| compound | space group | method | remark | result |
|---|---|---|---|---|
| TiIrCoSi | F-43m, cubic | r2SCAN | not the ground state | cell volume 208.9 Å³; number of formula units Z 4 |
| Cd2STe | R3m | RPBE | - | cell volume (hexagonal axes, 12 atoms) 389.0 Å³ |
| NbVPt2 | P4/mmm, tetragonal | LDA | - | cell volume (Z = 1) 58.36 Å³ |
| La3CeCo2Ni2N2 | Fmmm, orthorhombic | r2SCAN | doubtful | cell volume 753.5 Å³; number of atoms in the cell 40 |